{"formula": "orthorhombic perovskite yttrium scandate", "case": "Mg-for-Y substitution", "xc": "r2SCAN with HSE06 band edges", "acceptor ionization energy (-1/0) [eV]": 0.88, "charge-state transition level (-1/0) under the CBM [eV]": 5.45}
{"formula": "ordered Hg₀.₅Zn₀.₅S", "sg": "Pmn2₁", "case": "Zn vacancy", "xc": "DFT-HSE06", "charge-state transition level (0/+2) referenced to the VBM [eV]": 0.44, "charge-state transition level (0/+2) under the CBM [eV]": 1.06, "charge-state transition level (-2/0) referenced to the VBM [eV]": 0.70, "charge-state transition level (-2/0) under the CBM [eV]": 0.79}
{"formula": "PdRb₃H₅", "sg": "P4/mbm", "case": "H self-interstitial", "xc": "DFT-HSE06", "remark": "further charges may be stable", "charge-state transition level (-1/+1) referenced to the VBM [eV]": 2.46, "charge-state transition level (-1/+1) under the CBM [eV]": 1.34}
{"formula": "Sr2ZnTiS5", "sg": "Cmc21", "case": "S vacancy, site 4a at 0 0.28 0.04", "xc": "r2SCAN with HSE06 band edges", "remark": "further charges may be stable; By its imaginary polar vibration the perfect crystal would distort at 0 K, and these numbers are for the undistorted form", "charge-state transition level (+1/+2) referenced to the VBM [eV]": 0.91, "charge-state transition level (+1/+2) under the CBM [eV]": 0.36}
{"formula": "ordered Mg₀.₅Zn₀.₅Te", "sg": "I-42d", "case": "Te vacancy", "xc": "DFT-HSE06", "remark": "further charges may be stable", "charge-state transition level (0/+2) referenced to the VBM [eV]": 1.42, "charge-state transition level (0/+2) under the CBM [eV]": 1.37, "charge-state transition level (-2/0) referenced to the VBM [eV]": 2.16, "charge-state transition level (-2/0) under the CBM [eV]": 0.63}
{"formula": "ZnIn2Se2S2", "sg": "P1", "case": "Se vacancy, site 1a at 0.92 0.86 0.27", "xc": "r2SCAN+rVV10 with HSE06 band edges", "charge-state transition level (0/+2) referenced to the VBM [eV]": 0.56, "charge-state transition level (0/+2) under the CBM [eV]": 1.62}
{"formula": "wurtzite gallium nitride", "sg": "P6₃mc", "case": "Cd-for-Ga substitution next to a N vacancy", "xc": "DFT-HSE06", "charge-state transition level (0/+2) referenced to the VBM [eV]": 0.62, "charge-state transition level (0/+2) under the CBM [eV]": 2.57}
{"formula": "Ti3O3N2", "sg": "Cm", "case": "F on O's site, site 2a at 0.91 0 0.56", "xc": "DFT-HSE06", "charge-state transition level (0/+1) referenced to the VBM [eV]": 2.96, "donor ionization energy (0/+1) [eV]": 0.01}
{"formula": "SrSi₇P₁₀", "sg": "P1", "case": "Li-for-Sr substitution", "xc": "DFT-HSE06", "charge-state transition level (0/+1) referenced to the VBM [eV]": 0.29, "donor ionization energy (0/+1) [eV]": 1.07, "acceptor ionization energy (-1/0) [eV]": 0.46, "charge-state transition level (-1/0) under the CBM [eV]": 0.90}
{"formula": "Hf₂ON₂", "sg": "I4/mmm", "case": "Fe-for-Hf substitution", "xc": "DFT-HSE06", "acceptor ionization energy (-1/0) [eV]": 0.86, "charge-state transition level (-1/0) under the CBM [eV]": 2.17, "charge-state transition level (-2/-1) referenced to the VBM [eV]": 2.61, "charge-state transition level (-2/-1) under the CBM [eV]": 0.41}
{"formula": "Li₄CaB₂O₆", "sg": "Pnnm", "case": "antisite Li on the Ca sublattice", "xc": "DFT-HSE06", "remark": "further charges may be stable", "acceptor ionization energy (-1/0) [eV]": 0.83, "charge-state transition level (-1/0) under the CBM [eV]": 5.85}
{"formula": "2H-WS2", "sg": "P63/mmc", "case": "Cl on S's site next to Re on W's site", "xc": "DFT-r2SCAN", "remark": "at or just beyond a band edge in HSE06", "charge-state transition level (+1/+2) referenced to the VBM [eV]": -0.20}
{"formula": "β-gallium oxide", "sg": "C2/m", "case": "In-for-Ga substitution next to a N-for-O substitution", "xc": "DFT-HSE06", "remark": "In_Ga–N_O(+5) can rearrange into a lower defect; the host may rearrange around In_Ga–N_O(+5); In_Ga–N_O(+5) may not be converged; In_Ga–N_O(+4) can rearrange into a lower defect; In_Ga–N_O(+4) has rearranged away from the named sites; In_Ga–N_O(+4) may not be converged; the host may rearrange around In_Ga–N_O(+4)", "charge-state transition level (+4/+5) referenced to the VBM [eV]": 0.38, "charge-state transition level (+4/+5) under the CBM [eV]": 3.80}
{"formula": "Li₂CaGeO₄ (lithium calcium germanate)", "sg": "I-42m", "case": "Nd-for-Ca substitution", "xc": "r2SCAN with HSE06 band edges", "remark": "4f levels left out", "charge-state transition level (-1/+1) referenced to the VBM [eV]": 5.24, "charge-state transition level (-1/+1) under the CBM [eV]": 0.94}
{"formula": "beta-silicon nitride", "case": "O-for-N substitution next to a N vacancy", "xc": "DFT-HSE06", "charge-state transition level (0/+2) referenced to the VBM [eV]": 2.00, "charge-state transition level (0/+2) under the CBM [eV]": 3.77, "acceptor ionization energy (-1/0) [eV]": 4.15, "charge-state transition level (-1/0) under the CBM [eV]": 1.62}
{"formula": "Y₄Al₂O₉ (YAM)", "sg": "P2₁/c", "case": "Y vacancy, 4e (0.41, 0.63, 0.06)", "xc": "r2SCAN with HSE06 band edges", "charge-state transition level (+2/+3) referenced to the VBM [eV]": 0.25, "charge-state transition level (+2/+3) under the CBM [eV]": 5.88, "charge-state transition level (+1/+2) referenced to the VBM [eV]": 0.90, "charge-state transition level (+1/+2) under the CBM [eV]": 5.22, "charge-state transition level (0/+1) referenced to the VBM [eV]": 1.39, "donor ionization energy (0/+1) [eV]": 4.73}